Crystal & Space group & Method & Remark & Net moment [μB/formula unit] \\
\hline
MoAlSi & P3212 & r2SCAN & - & 0.00 \\
YAgGe & P-62m, No. 189 & PBE & - & 0.00 \\
cubic trivanadium silicide & - & revTPSS & - & 0.18 \\
Mn₂Pb & P6₃/mmc, No. 194 & r2SCAN & another spin order may be lower & 7.86 \\
Cs₃SrCr₂Br₉ & P-3m1, No. 164 & r2SCAN+U+rVV10 & - & 8.00 \\
Nb₃₆IrSi₂₃ & Pmm2, No. 25 & r2SCAN & - & 0.00 \\
LiFeS₂ & I-42d, No. 122 & AK13 & - & 0.00 \\
L12 Cu₃Al & Pm-3m, No. 221 & PBEsol & - & 0.00 \\
TlBiSe2 & R-3m & r2SCAN+rVV10 & - & 0.00 \\
MgAlSbTe & Pmn2₁, No. 31 & r2SCAN+rVV10 & - & 0.00 \\
TiCrN2 & P4/mmm & PBEsol & other calculations of this phase find no net moment & 2.37 \\
FeCr₃C₄ & Pmmm, No. 47 & PBE & another spin order may be lower & 5.33 \\